Calculated properties

According to r²SCAN, RhIrZn$_6$ (No. 25) has an elastic constant (C11) of 265 GPa, an elastic constant (C12) of 95.6 GPa, an elastic constant (C13) of 113 GPa, an elastic constant (C22) of 262 GPa, an elastic constant (C23) of 102 GPa and an elastic constant (C33) of 208 GPa.

According to r2SCAN+rVV10, CaBiIn2Te4 (P2/m) has an elastic constant (C44) of 36.9 GPa, an elastic constant (C55) of 37.2 GPa, an elastic constant (C66) of 22.5 GPa, an elastic constant (C15) of -14.0 GPa, an elastic constant (C25) of 15.1 GPa and an elastic constant (C35) of 1.2 GPa.

At the r²SCAN level, Pr$_5$Si$_3$ (No. 140) shows an elastic constant (C11) of 120 GPa, an elastic constant (C12) of 40.5 GPa, an elastic constant (C13) of 37.9 GPa, an elastic constant (C33) of 71.7 GPa, an elastic constant (C44) of 31.3 GPa and an elastic constant (C66) of 36.0 GPa.

At the r²SCAN level, Ca$_2$FeSi$_2$ (No. 12) shows an elastic constant (C46) of 5.0 GPa.

According to r2SCAN+U, FeNbF6 (P-1) has an elastic constant (C45) of 4.8 GPa, an elastic constant (C46) of -2.3 GPa and an elastic constant (C56) of 12.8 GPa.

According to r²SCAN, ZnGaAlSe$_4$ (No. 82) has an elastic constant (C16) of 0.6 GPa.

According to r²SCAN, Pt$_6$AgIn$_8$ (No. 148) has an elastic constant (C15) of -9.0 GPa.

At the r2SCAN+rVV10 level, Ba$_2$In$_5$As$_5$ (No. 62) shows an elastic constant (C44) of 31.2 GPa, an elastic constant (C55) of 21.6 GPa and an elastic constant (C66) of 29.9 GPa.

At the r²SCAN level, MgAg4Sn (C2/m) shows an elastic constant (C44) of 37.4 GPa, an elastic constant (C55) of 23.3 GPa, an elastic constant (C66) of 38.8 GPa, an elastic constant (C15) of 13.7 GPa, an elastic constant (C25) of -5.8 GPa and an elastic constant (C35) of -7.8 GPa.

At the r2SCAN+rVV10 level, V2TeSe3 (Pm) shows an elastic constant (C44) of 16.3 GPa, an elastic constant (C55) of 12.2 GPa, an elastic constant (C66) of 47.9 GPa, an elastic constant (C15) of 4.0 GPa, an elastic constant (C25) of -5.6 GPa and an elastic constant (C35) of -1.2 GPa.

According to r²SCAN, V$_5$W$_2$Mo (No. 139) has an elastic constant (C11) of 277 GPa, an elastic constant (C12) of 214 GPa, an elastic constant (C13) of 160 GPa, an elastic constant (C33) of 325 GPa, an elastic constant (C44) of 31.6 GPa and an elastic constant (C66) of 86.9 GPa.

According to r²SCAN, Sc$_5$Zr$_5$Bi$_6$ (No. 38) has an elastic constant (C44) of 35.5 GPa, an elastic constant (C55) of 33.1 GPa and an elastic constant (C66) of 31.8 GPa.

According to r²SCAN, Sc$_5$Ru$_4$Ir (No. 123) has an elastic constant (C11) of 275 GPa, an elastic constant (C12) of 97.3 GPa, an elastic constant (C13) of 99.1 GPa, an elastic constant (C33) of 276 GPa, an elastic constant (C44) of 51.2 GPa and an elastic constant (C66) of 55.3 GPa.

At the r²SCAN level, BaP$_2$TeO$_8$ (No. 12) shows an elastic constant (C11) of 65.9 GPa, an elastic constant (C12) of 31.8 GPa, an elastic constant (C13) of 21.7 GPa, an elastic constant (C22) of 156 GPa, an elastic constant (C23) of 66.9 GPa and an elastic constant (C33) of 119 GPa.

At the r²SCAN level, double perovskite Ba2ScTaO6 (Fm-3m) shows an elastic constant (C11) of 302 GPa, an elastic constant (C12) of 93.7 GPa and an elastic constant (C44) of 102 GPa.

At the r²SCAN level, EuGaSn (No. 194) shows an elastic constant (C11) of 102 GPa, an elastic constant (C12) of 29.5 GPa, an elastic constant (C13) of 30.8 GPa, an elastic constant (C33) of 52.6 GPa and an elastic constant (C44) of 40.2 GPa.

According to r2SCAN+rVV10, Ag(O$_2$)$_2$F (No. 12) has an elastic constant (C44) of 0.3 GPa, an elastic constant (C55) of 9.0 GPa, an elastic constant (C66) of 7.5 GPa, an elastic constant (C15) of 1.0 GPa, an elastic constant (C25) of 2.8 GPa and an elastic constant (C35) of -32.9 GPa.

According to r²SCAN, ZrMnSi$_2$ (No. 71) has an elastic constant (C11) of 294 GPa, an elastic constant (C12) of 76.4 GPa, an elastic constant (C13) of 20.7 GPa, an elastic constant (C22) of 324 GPa, an elastic constant (C23) of 82.9 GPa and an elastic constant (C33) of 250 GPa.

At the r2SCAN+U level, YMoO4 (C2/c) shows an elastic constant (C11) of 271 GPa, an elastic constant (C12) of 89.3 GPa, an elastic constant (C13) of 135 GPa, an elastic constant (C22) of 239 GPa, an elastic constant (C23) of 111 GPa and an elastic constant (C33) of 304 GPa.

At the r²SCAN level, SrCu$_2$O$_4$ (No. 88) shows an elastic constant (C11) of 166 GPa, an elastic constant (C12) of 71.6 GPa, an elastic constant (C13) of 92.0 GPa, an elastic constant (C33) of 331 GPa, an elastic constant (C44) of 49.1 GPa and an elastic constant (C66) of 34.6 GPa.

At the r²SCAN level, Y6PdSe2S3 (C2/m) shows an elastic constant (C11) of 175 GPa, an elastic constant (C12) of 33.9 GPa, an elastic constant (C13) of 38.3 GPa, an elastic constant (C22) of 144 GPa, an elastic constant (C23) of 81.3 GPa and an elastic constant (C33) of 134 GPa.

According to r²SCAN, TaWMn4 (P-3m1) has an elastic constant (C11) of 270 GPa, an elastic constant (C12) of 20.6 GPa, an elastic constant (C13) of 63.4 GPa, an elastic constant (C33) of 320 GPa, an elastic constant (C44) of 105 GPa and an elastic constant (C14) of 2.0 GPa.

According to r²SCAN, BaCuZn4 (C2/m) has an elastic constant (C44) of 6.6 GPa, an elastic constant (C55) of 17.1 GPa, an elastic constant (C66) of 22.9 GPa, an elastic constant (C15) of -5.9 GPa, an elastic constant (C25) of -17.4 GPa and an elastic constant (C35) of -2.3 GPa.

According to r2SCAN+rVV10, AuVO$_4$ (No. 9) has an elastic constant (C46) of 1.1 GPa.

According to r2SCAN+rVV10, Ba2InZrS5 (Cmc21) has an elastic constant (C44) of 25.0 GPa, an elastic constant (C55) of 37.2 GPa and an elastic constant (C66) of 31.3 GPa.

At the r²SCAN level, Sc$_2$Fe$_3$Al (No. 194) shows an elastic constant (C11) of 212 GPa, an elastic constant (C12) of 58.4 GPa, an elastic constant (C13) of 55.4 GPa, an elastic constant (C33) of 171 GPa and an elastic constant (C44) of 60.1 GPa.

According to r²SCAN, Pd$_2$AuZn$_6$ (No. 189) has an elastic constant (C11) of 184 GPa, an elastic constant (C12) of 130 GPa, an elastic constant (C13) of 89.7 GPa, an elastic constant (C33) of 153 GPa and an elastic constant (C44) of 20.8 GPa.

According to r²SCAN, Ag2BiAsS4 (Imma) has an elastic constant (C11) of 107 GPa, an elastic constant (C12) of 56.6 GPa, an elastic constant (C13) of 55.3 GPa, an elastic constant (C22) of 96.0 GPa, an elastic constant (C23) of 66.6 GPa and an elastic constant (C33) of 102 GPa.

At the r²SCAN level, zinc sulfide (ZnS) (No. 186) shows an elastic constant (C11) of 130 GPa, an elastic constant (C12) of 60.2 GPa, an elastic constant (C13) of 45.2 GPa, an elastic constant (C33) of 146 GPa and an elastic constant (C44) of 30.9 GPa.

At the r²SCAN level, AgMgPO$_4$ (No. 2) shows an elastic constant (C24) of 13.5 GPa, an elastic constant (C25) of -4.1 GPa, an elastic constant (C26) of 5.5 GPa, an elastic constant (C34) of 18.4 GPa, an elastic constant (C35) of -2.2 GPa and an elastic constant (C36) of -0.9 GPa.

At the r2SCAN+rVV10 level, Sb$_2$As (No. 12) shows an elastic constant (C11) of 108 GPa, an elastic constant (C12) of 70.8 GPa, an elastic constant (C13) of -4.9 GPa, an elastic constant (C22) of 104 GPa, an elastic constant (C23) of -2.8 GPa and an elastic constant (C33) of 89.0 GPa.

At the r²SCAN level, Hf$_3$Ni$_7$ (No. 2) shows an elastic constant (C44) of 48.0 GPa, an elastic constant (C55) of 74.3 GPa, an elastic constant (C66) of 66.8 GPa, an elastic constant (C14) of -9.9 GPa, an elastic constant (C15) of -10.4 GPa and an elastic constant (C16) of -21.4 GPa.